Simulation summary

Calculations on Sc$_5$HfN$_6$ in C2/m, No. 12 with r2SCAN meta-GGA (remark: 100% if the elements aren't told apart) yield a Wulff area ratio A$_{hkl}$/A$_{total}$ for the dominant form of 67 %.